{"compound": "TaSn", "space_group": "Pnma, orthorhombic", "method": "r²SCAN", "total magnetic moment per atom [μB per atom]": 0.00}
{"compound": "AlZn", "space_group": "I41/amd, tetragonal", "method": "GGA-PBEsol", "intrinsic resistivity at 300 K [μΩ cm]": 3.7}
{"compound": "ordered Hf0.75Zr0.25", "space_group": "Pm-3m, cubic", "method": "SOGGA", "min. optical phonon freq. at Γ (imag. as negative) [cm⁻¹]": 91.32}
{"compound": "Pt3Zn5", "space_group": "Cmmm, orthorhombic", "method": "r²SCAN", "cell volume per atom [Å³/atom]": 14.1}
{"compound": "Ti4ZnC2As", "space_group": "P-6m2, hexagonal", "method": "r²SCAN", "cell volume per atom [Å³/atom]": 13.5}
{"compound": "ScZr3N", "space_group": "Pm-3m, cubic", "method": "r²SCAN", "cell volume per atom [Å³/atom]": 19.0}
{"compound": "SrIr2In2", "space_group": "I4/mmm, tetragonal", "method": "PBEsol+SOC", "electrical resistivity along the a axis at 300 K [μΩ cm]": 30, "resistivity parallel to c at 300 K [μΩ cm]": 16}
{"compound": "YMg8Cu4", "space_group": "I4/mmm, tetragonal", "method": "r²SCAN", "small-sphere absorption in water over the 400–700 nm range [μm²/μm³]": 19, "small-sphere absorption in water over the 700–1350 nm range [μm²/μm³]": 3.5}
{"compound": "Li2PbSnBr6", "space_group": "R3, rhombohedral", "method": "r2SCAN+rVV10", "basal-plane hole effective mass [m₀]": 3.7, "c-axis hole effective mass [m₀]": 21}
{"compound": "NaCa6Ni3O12", "space_group": "C2", "method": "r2SCAN+U", "B0 [GPa]": 129}
{"compound": "ordered ZnGa0.5Al0.5SbSe", "space_group": "P21, monoclinic", "system": "(1 0 0)-oriented surface", "method": "r2SCAN+rVV10", "surface formation energy [J/m²]": 0.39}
{"compound": "magnesium oxide", "system": "point defect Al_i", "method": "r2SCAN with HSE06 band edges", "remark": "further charges may be stable", "PL band width W(300 K) for hole capture by the +2 state [eV]": 0.95}
{"compound": "KTl2LaCl6", "space_group": "P21/c, monoclinic", "method": "r2SCAN+rVV10", "EFG Vzz (La) [×10²¹ V/m²]": -1.31, "EFG asymmetry parameter η at the La site": 0.76, "magnitude of CQ(La) [MHz]": 6.54, "highest NQR transition frequency for La [MHz]": 1.31}
{"compound": "C12H16N6O10", "space_group": "P-1, triclinic", "method": "r2SCAN+rVV10", "dNN(H–O) [Å]": 0.98, "dNN(H–N) [Å]": 1.04, "dNN(C–H) [Å]": 1.08, "dNN(C–O) [Å]": 1.22, "distance between nearest nitrogen atoms [Å]": 1.31, "dNN(C–N) [Å]": 1.33}
{"compound": "YB6 (111) [Pm-3m] on an AlAs (110) [F-43m] substrate", "method": "r2SCAN+rVV10 with HSE06 band edges", "remark": "this method failed a lab check: a barrier's change between two metals on one substrate", "φBn [eV]": 0.751, "φBp [eV]": 1.23}
{"compound": "Na3AlF6", "space_group": "P21/c", "experiment": "static permittivity = 8.13 (cryolite)", "method": "revPBE", "static dielectric constant ε0": 8.2}
{"compound": "Ca3Ga2Sn2SiO12", "space_group": "I41/acd, tetragonal", "method": "r²SCAN", "m*_DOS (electrons) [m₀]": 0.38, "effective density of states at the conduction band edge at 300 K [cm⁻³]": 5.8e+18, "energy distance from the lowest conduction band to the next [eV]": 1.74, "effective mass (holes) [m₀]": 3.4, "hole density-of-states effective mass [m₀]": 4.0, "valence-band effective DOS at 300 K [cm⁻³]": 2e+20}
{"compound": "KPbPS4", "space_group": "Pnma", "method": "r2SCAN and r2SCAN+rVV10", "remark": "has imaginary modes", "optical permittivity ε_opt": 5.01, "index of refraction": 2.24, "Δn": 0.351, "reflectance in the transparent region below the gap": 0.146, "electronic contribution to the polarizability [Å³ per formula unit]": 24.4, "highest polar LO phonon frequency [cm⁻¹]": 587}
{"compound": "Bi3HfNbO9", "space_group": "P21", "method": "r²SCAN", "energy above the convex hull [meV atom⁻¹]": 2, "energy of cohesion [eV atom⁻¹]": 5.49, "density ρ [g/cm³]": 8.73, "formation energy with SOC [eV atom⁻¹]": -2.160}
{"compound": "LiFeSe4O10", "space_group": "Pnc2", "method": "r2SCAN+U", "upper limit of the phonon spectrum [cm⁻¹]": 906, "mean phonon frequency [cm⁻¹]": 355, "Debye temperature θD from the average phonon frequency [K]": 680, "widest phononic band gap [cm⁻¹]": 101, "ZPVE [meV atom⁻¹]": 65.9, "constant-volume specific heat (Cv, 298 K) [J/(g K)]": 0.568}
{"compound": "MnInAlSe4", "space_group": "I-4", "method": "r2SCAN+rVV10", "shear modulus [GPa]": 17.5, "elastic modulus [GPa]": 45.4, "Poisson's ratio": 0.29, "density ρ [g/cm³]": 4.60, "bulk modulus B [GPa]": 36.5, "universal elastic anisotropy index": 1.3}
{"compound": "Y3Ni2Ge4", "space_group": "C2/m, monoclinic", "method": "r²SCAN", "4d orbital population per Y atom (occupied states)": 2.2, "yttrium 4d band centre (filled states only, Fermi level at zero) [eV]": -2.64, "3d orbital population per Ni atom (occupied states)": 8.9, "nickel 3d band centre (filled states only, Fermi level at zero) [eV]": -2.04, "4s orbital population per Ge atom (occupied states)": 1.4, "germanium 4s band centre (filled states only, Fermi level at zero) [eV]": -8.94}
{"compound": "InAs1−xSbx (x = 0.3125)–InxAl1−xAs (x = 0.8125) heterointerface grown on GaSb(001)", "method": "HSE06+SOC", "calculated bandgap of In0.8125Al0.1875As [eV]": 0.548}
{"compound": "Fe3Ni3Pt2", "space_group": "Pmmm, orthorhombic", "method": "HSE06", "calculated band-gap energy [eV]": 0.00}